First-principles data

Calculations on Ti5FeZn4 in P4/mmm with r2SCAN meta-GGA yield a volume of the conventional unit cell of 150.3 Å³ and a number of atoms in the cell of 10.
With DFT (PBEsol), we obtain for Li2PdSb in F-43m a volume of the conventional unit cell of 249.5 Å³ and a number of atoms in the cell of 16.